DFT results

r2SCAN meta-GGA gives hexagonal La₅InAl₅ in P6̄m2 an ε″ (interband, 0.5 eV) of 65, an ε″ (interband, 0.75 eV) of 44, an ε″ (interband, 1 eV) of 40, an ε″ (interband, 1.25 eV) of 37, an ε″ (interband, 1.5 eV) of 30 and an ε″ (interband, 2 eV) of 24.

r²SCAN+rVV10 with HSE06 band edges predicts that a N-on-S substitution in tetragonal Ga₂TeS₄ in I4/m (in the growth that favours it most) (remark: further charges may be stable) has a charge-state +1 formation energy (E_F at the VB maximum) of 3.25 eV, a charge-state 0 formation energy (E_F at the VB maximum) of 3.15 eV and a charge-state -1 formation energy (E_F at the VB maximum) of 3.83 eV.

r2SCAN meta-GGA gives Ti2C in R-3m a plasma frequency of 3.75 eV, an RMS Fermi velocity of 3.23 ×10⁵ m/s, a ρλ of 12.2 ×10⁻¹⁶ Ω m², a minimum plasma frequency of 2.98 eV, a max. plasma freq. of 4.08 eV and a resistivity scaling figure of merit ρλ for the best axis of 10.3 ×10⁻¹⁶ Ω m².

r²SCAN+rVV10 gives orthorhombic CH₅FO₄PSc in P2₁2₁2₁ a root mean square displacement (RMSD) of Sc along the crystallographic a axis at 298 K of 0.081 Å, a root-mean-square displacement of scandium atoms along b at 298 K of 0.090 Å, a u_rms,∥c(Sc, 298 K) of 0.087 Å, a root mean square displacement (RMSD) of H along the crystallographic a axis at 298 K of 0.236 Å, a root-mean-square displacement of hydrogen atoms along b at 298 K of 0.198 Å and a u_rms,∥c(H, 298 K) of 0.205 Å.

r2SCAN meta-GGA predicts that tetragonal Mg₃ZrIr₄ in P4/mmm has a bare intraband plasma frequency ħω_p of 6.25 eV, a minimum unscreened plasma energy over polarizations of 6.13 eV, a lowest volume plasmon energy E_p of 15.84 eV, a negative of the ratio of the real to the imaginary part of the permittivity at 633 nm of 0.03, a solar absorptance at zero transmittance of 38 % and a luminous transmittance of a 10 nm thick film of 21 %.

optB88-vdW gives a Cs-on-K substitution in orthorhombic K₂CuSb in Cmcm (1 in 16) a computed largest energy gap near the Fermi level of 1.118 eV and a computed energy of the lowest unoccupied state relative to the highest occupied state of 1.118 eV.

r2SCAN meta-GGA gives hexagonal ZnSc₃N₂ in P6₃/mmc a plasma frequency of 3.00 eV, an RMS Fermi velocity of 3.10 ×10⁵ m/s, a ρλ of 20.1 ×10⁻¹⁶ Ω m², a minimum plasma frequency of 1.41 eV, a max. plasma freq. of 3.54 eV and a resistivity scaling figure of merit ρλ for the best axis of 15.0 ×10⁻¹⁶ Ω m².

r2SCAN meta-GGA gives Y8C3OSe4 in R-3m an intraband plasma frequency Ω_p of 3.4 eV, a square root of the mean-square Fermi velocity of 0.58 ×10⁶ m/s, a D(E_F) including both spins of 0.26 per eV per atom, a total e–ph coupling constant of 0.32, an electron-phonon coupling parameter for transport of 0.39 and a phonon energy ħω where cumulative λ_tr(ω) reaches λ_tr/2 of 22 meV.

r2SCAN meta-GGA predicts that tetragonal FeRh₆Cu in P4/mmm has a real permittivity ε′ at 633 nm of -28 and a dielectric loss factor ε″ at 633 nm wavelength of 34.

r2SCAN meta-GGA predicts that B11 TiAu in P4/nmm has a density of states at the Fermi level with spin-orbit coupling of 0.52 per eV per atom.

Boltzmann equation in r²SCAN+rVV10, with Hg's mass set to 112.4 predicts that rhombohedral HgIn₄As₄Se in R3m (temperature: 300, mass of: Hg, mass: 112.4) (remark: without scattering by electrons) has an orientation-averaged phonon thermal conductivity at room temperature from the Boltzmann transport equation using r²SCAN and a modified mass for one element of 3.12 W m⁻¹ K⁻¹, a largest principal value of the r2SCAN BTE lattice thermal conductivity tensor at room temperature with the mass of one element artificially altered of 3.88 W m⁻¹ K⁻¹, a r2SCAN BTE phonon thermal conductivity κ_ph in the direction of poorest heat conduction at room temperature, with one element assigned a different mass of 1.59 W m⁻¹ K⁻¹, a lattice thermal conductivity anisotropy κ_max/κ_min at room temperature with one element's mass changed (BTE, r2SCAN) of 2.44, a direction-averaged κ_L at room temperature without isotope scattering (r2SCAN phonon BTE, modified atomic mass for one element) of 3.12 W m⁻¹ K⁻¹ and a κ_L along a at room temperature (BTE, r2SCAN, one element's mass modified) of 3.88 W m⁻¹ K⁻¹.

r2SCAN meta-GGA gives hexagonal LaY₃ in P6₃/mmc an average Bader volume of La of 36.8 Å³ and an average Bader volume of Y of 34.4 Å³.

r2SCAN meta-GGA gives hexagonal Ce₂ScB₆C₃ in P6/mmm a B quadrupolar coupling constant C_Q (absolute value) of 1.15 MHz, a highest NQR transition frequency for B of 0.630 MHz, a main component V_zz of the EFG tensor at C of -2.71 ×10²¹ V/m² and a carbon electric field gradient (EFG) asymmetry parameter of 0.67.

optB88-vdW predicts that monoclinic benzene (C6H6) in P21/c (remark: doubtful) has a hole conductivity effective mass (directional harmonic mean) of 2.780 m_e.

r2SCAN meta-GGA gives orthorhombic V₄SiC₂ in Cmcm a heat of formation of -0.61 eV/atom.

r2SCAN meta-GGA gives orthorhombic CeEuAgSi₃ in Fmmm a plasma frequency of 1.85 eV, an RMS Fermi velocity of 2.21 ×10⁵ m/s, a ρλ of 36.7 ×10⁻¹⁶ Ω m², a minimum plasma frequency of 1.40 eV, a max. plasma freq. of 2.14 eV and a resistivity scaling figure of merit ρλ for the best axis of 27.6 ×10⁻¹⁶ Ω m².

HSE06 hybrid DFT gives an I-on-Te substitution in monoclinic Cd₂Zn₂Se₃Te in C2 (1 in 4) a computed largest energy gap near the Fermi level of 1.589 eV and a computed energy of the lowest unoccupied state relative to the highest occupied state of 0.000 eV.

r²SCAN+rVV10 with HSE06 band edges gives P42/mnm SnO2(110) on Fdd2 TiP2S6(110) an E_v(SnO₂) - E_v(TiP₂S₆) of -1.26 eV and an E_c(SnO₂) - E_c(TiP₂S₆) of -0.73 eV.

HSE06 hybrid DFT predicts that Mn(SeO3)2 in P21/c has a computed bandgap energy of 3.03 eV.

PBEsol0 gives Ga4TeSeS2 in P1 a computed bandgap energy of 2.47 eV.

DFT-LDA predicts that CuSn2Te3 in Immm (+3.6% uniaxial strain along [100]) has a density of states within about 0.2 eV of the Fermi energy of 0.432 states/eV per atom.

r²SCAN+U predicts that monoclinic TaVO₄ in P2/c has a modulus of the V atomic spin moment with SO coupling of 1.53 μB.

r²SCAN+U predicts that Na3LiMn2O6 in C2/m has an E above hull of 47 meV atom⁻¹ and a density of 3.95 g/cc.

r2SCAN meta-GGA gives a hexagonal LaMg₂(101̄0) slab in P6₃/mmc (La₂Mg-terminated, with 2 Mg beneath) a surface formation energy of 0.82 J m⁻².

r2SCAN meta-GGA gives CaPdO3 in P6322 a K/G of 2.24, a longitudinal speed of sound of 6.00 km/s, a v_t of 3.17 km/s, an average sound velocity of 3.55 km/s, a Debye temperature T_D of 443 K and an amorphous limit of the lattice thermal conductivity of 1.2 W m⁻¹ K⁻¹.

r2SCAN meta-GGA predicts that tetragonal HfZrV₂Ge₂ in I4mm has a density of states within about 0.2 eV of the Fermi energy of 0.486 states/eV per atom.

r²SCAN shifted to the HSE06 gap predicts that orthorhombic PbCu₂(SeO₃)₂Br₂ in Cmcm has a refractive index n along [100] at λ = 589 nm of 2.27, an index of refraction along b at a wavelength of 589 nm of 2.23 and a refractive index n_c at 589 nm of 1.93.

r2SCAN meta-GGA predicts that orthorhombic Ag₂Ga₁₀Sn in Fmmm has a bare intraband plasma frequency ħω_p of 6.84 eV, a minimum unscreened plasma energy over polarizations of 5.88 eV, a lowest volume plasmon energy E_p of 13.21 eV, a negative of the ratio of the real to the imaginary part of the permittivity at 633 nm of 1.7, a solar absorptance at zero transmittance of 13 % and a luminous transmittance of a 10 nm thick film of 11 %.

HSE06 hybrid DFT predicts that trigonal LiBa₂CoH₆ in P3̄m1 has a computed bandgap energy of 1.60 eV.

r2SCAN meta-GGA predicts that tetragonal TaNi₁₂Sn₃ in P4/mmm has a worst-axis ρ_0λ of 110 ×10⁻¹⁶ Ω m².

r²SCAN+rVV10 gives the Ag₂ZnSnS₄ (001) (I4̄2m)/WSe₂ (0001) (P6₃/mmc) interface a work of separation (WoS) of 0.37 J m⁻², a minimum distance across the interface d_min of 2.77 Å and an interface dipole Δ of 0.46 eV.

r2SCAN meta-GGA predicts that monoclinic BaAg₂In₃ in C2/m has a computed bandgap energy of 0.00 eV.